DFT results

MgGeAs2 (I-42d) by HSE06 hybrid DFT → volume of the unit cell 393.8 Å³, number of atoms in the cell 16, volume per atom 24.62 Å³
Mg₅Zn₃O₈ (No. 160) by MACE-MPA-0+D3(BJ) (machine-learned potential) → volume of the unit cell (hexagonal axes) 459.5 Å³, number of formula units Z 3, volume per atom 9.574 Å³
Ti2TaNbCu2Al10 (I4/mmm) by r2SCAN meta-GGA → volume of the unit cell 494.9 Å³, number of formula units Z 2, volume per atom 15.47 Å³
AlB2-type BaGa2 (P6/mmm) by HSE06 hybrid DFT → volume of the unit cell (Z = 1) 87.82 Å³, volume per atom 29.27 Å³
CoPt₂ (No. 164) by r2SCAN meta-GGA → volume of the unit cell 42.48 Å³, number of formula units Z 1
MgZnSSe (No. 186) by DFT (PBEsol) → volume of the unit cell 180.2 Å³, number of formula units Z 2
Ta₂AsP (No. 44) by CHGNet 0.3.0 (machine-learned potential) → volume of the unit cell (8 atoms) 134.5 Å³
Ti₂MnRh₂PdGa₂ (No. 115) by PET-OMat-S (machine-learned potential) → volume of the unit cell (8 atoms) 112.7 Å³
GeO2 (I41/amd) by r2SCAN meta-GGA → volume of the unit cell (Z = 4) 124.6 Å³
TlRhBr₆ (No. 12) by r2SCAN+rVV10 → volume of the unit cell 529.8 Å³, number of formula units Z 2, volume per atom 33.11 Å³
Pt₅InP (No. 123) by r2SCAN meta-GGA → volume of the unit cell 110.3 Å³, number of atoms in the cell 7
Lu₂NiSb₂ (No. 122) by r2SCAN+rVV10 → volume of the unit cell (20 atoms) 463.0 Å³
Be₁₃C₅N₂ (No. 62) by r2SCAN meta-GGA → volume of the unit cell 544.0 Å³, number of atoms in the cell 80
Zn₂Ni₁₂CuAg (No. 65) by DFT (PBEsol) → volume of the unit cell 355.3 Å³, number of atoms in the cell 32
Sn₂GeSi (No. 160) by DFT (PBEsol) → volume of the unit cell (hexagonal axes) 332.1 Å³, number of formula units Z 3
Ag₂CdIn₂ (No. 12) by r2SCAN meta-GGA → volume of the unit cell 219.5 Å³, number of formula units Z 2